DFT results

1. (Be, O)-codoped Σ5(310) GB in Ag: VASP (PBEsol) grain boundary energy -1.39 J/m², work of separation per unit area 1.56 J/m², grain boundary expansion 0.953 Å
2. (B, C)-codoped Σ5(210) GB in W: our DFT code (PBE) grain boundary energy -2.33 J/m², work of separation per unit area 5.34 J/m², grain boundary expansion 0.717 Å